{"formula": "rocksalt PoSr", "xc": "PET-MAD-S 1.6 (machine-learned potential)", "conventional cell volume [Å³]": 316.9, "number of atoms in the cell": 8, "volume per atom [Å³]": 39.62}
{"formula": "Al2N4ScY", "sg": "R3m", "xc": "RPBE", "unit cell volume (hexagonal axes, Z = 3) [Å³]": 263.7}
{"formula": "NbV5", "sg": "P-3m1", "xc": "MACE-MPA-0 (machine-learned potential)", "volume of the conventional unit cell (Z = 1) [Å³]": 85.06, "volume per atom [Å³]": 14.18}
{"formula": "NbAl12", "sg": "Im-3", "xc": "DFT (PBEsol)", "unit cell volume (Z = 2) [Å³]": 442.2}
{"formula": "Cd2MgS2Te", "sg": "P3m1", "xc": "r2SCAN meta-GGA", "volume of the unit cell (Z = 1) [Å³]": 165.9}
{"formula": "CrB-type GaLa", "xc": "r2SCAN meta-GGA", "conventional cell volume (Z = 4) [Å³]": 224.5}
{"formula": "AgBr4CuRb", "sg": "I-4m2", "xc": "DFT (PBEsol)", "unit cell volume (14 atoms) [Å³]": 479.7}
{"formula": "tetragonal AsGe", "xc": "HSE06 hybrid DFT", "unit cell volume [Å³]": 80.63, "number of atoms in the cell": 4}
{"formula": "calcite-type CO3Zn", "xc": "PET-MAD (a learned potential that was trained on r²SCAN), at its own relaxed structure and not DFT's", "volume of the unit cell (hexagonal axes, Z = 6) [Å³]": 280.2, "volume per atom [Å³]": 9.340}
{"formula": "BaCaO6RuSr", "sg": "F-43m", "xc": "HSE06 hybrid DFT", "remark": "not the ground state", "volume of the unit cell (40 atoms) [Å³]": 562.2}
{"formula": "C7Cl9N", "sg": "Fdd2", "xc": "r²SCAN+D3(BJ)", "conventional cell volume [Å³]": 2808, "number of formula units Z": 8, "volume per atom [Å³]": 20.65}
{"formula": "LiMgGaO3", "sg": "Imm2", "xc": "HSE06 hybrid DFT", "cell volume V [Å³]": 105.7, "number of atoms in the cell": 12}
{"formula": "Pd2Sc3Zn", "sg": "P4/mmm", "xc": "r2SCAN meta-GGA", "unit-cell volume (Z = 1) [Å³]": 108.2}
{"formula": "AlGaNiPd", "sg": "P4mm", "xc": "SCAN", "cell volume (Z = 1) [Å³]": 51.51}
{"formula": "Sr3PO4N", "sg": "C2/m", "xc": "r2SCAN meta-GGA", "conventional cell volume [Å³]": 513.4, "number of atoms in the cell": 36}
{"formula": "ordered Sr2Ta0.5Nb0.5NO3", "sg": "Amm2", "xc": "SevenNet-0+D3(BJ) (machine-learned potential)", "unit cell volume (28 atoms) [Å³]": 416.2}
{"formula": "alpha-Sn", "xc": "DFT (PBEsol)", "cell volume [Å³]": 279.9, "number of atoms in the cell": 8}
{"formula": "InNa3Pa2Te6", "sg": "C2/m", "xc": "r²SCAN+rVV10", "unit cell volume [Å³]": 790.6, "number of formula units Z": 2}
{"formula": "ClSeTl", "sg": "P2", "xc": "r²SCAN+rVV10", "unit cell volume [Å³]": 254.3, "number of formula units Z": 3, "volume per atom [Å³]": 28.26}
{"formula": "BMg2Pd6", "sg": "Fm-3m", "xc": "r2SCAN meta-GGA", "volume of the conventional unit cell (36 atoms) [Å³]": 525.6, "volume per atom [Å³]": 14.60}
{"formula": "Ba2Ge2MnOS6", "sg": "P-421m", "xc": "r2SCAN meta-GGA", "unit cell volume [Å³]": 616.3, "number of atoms in the cell": 24, "volume per atom [Å³]": 25.68}
{"formula": "Cl2O2Pb2Zn", "sg": "C2/m", "xc": "rev-vdW-DF2", "cell volume V [Å³]": 282.3, "number of atoms in the cell": 14}
{"formula": "Sr3Sn2N2", "sg": "P21/m", "xc": "r²SCAN+rVV10", "unit cell volume (Z = 2) [Å³]": 345.8}
{"formula": "TaFe4Hg", "sg": "F-43m", "xc": "DFT-LDA", "unit cell volume (Z = 4) [Å³]": 299.5}
{"formula": "K2SnSeTe", "sg": "P21/m", "xc": "HSE06 hybrid DFT", "volume of the unit cell [Å³]": 399.0, "number of formula units Z": 2}
{"formula": "Cs2HfO3", "sg": "Cmcm", "xc": "HSE06 hybrid DFT", "unit cell volume [Å³]": 521.5, "number of atoms in the cell": 24}
{"formula": "rhombohedral FeLaO3", "xc": "DFT (PBEsol)", "remark": "doubtful", "cell volume (hexagonal axes) [Å³]": 334.5, "number of formula units Z": 6}
{"formula": "Ag2F6Pt", "sg": "R-3", "xc": "HSE06 hybrid DFT", "remark": "doubtful: it relaxed to a cell whose proportions differ from the given one's by over 8%", "volume of the unit cell (hexagonal axes) [Å³]": 433.5, "number of formula units Z": 3}
{"formula": "AsCu32Ga15Sc16", "sg": "Im-3m", "xc": "r2SCAN meta-GGA", "volume of the conventional unit cell [Å³]": 1846, "number of atoms in the cell": 128, "volume per atom [Å³]": 14.42}
{"formula": "NiGaSe2", "sg": "Amm2", "xc": "r2SCAN meta-GGA", "cell volume [Å³]": 666.9, "number of atoms in the cell": 32, "volume per atom [Å³]": 20.84}
{"formula": "PbRe2O6", "sg": "P-31m", "xc": "DFT (PBEsol)", "remark": "doubtful", "unit cell volume (Z = 1) [Å³]": 125.5}
{"formula": "O5SbTa", "sg": "Cmmm", "xc": "DFT (PBEsol)", "cell volume [Å³]": 529.7, "number of atoms in the cell": 28}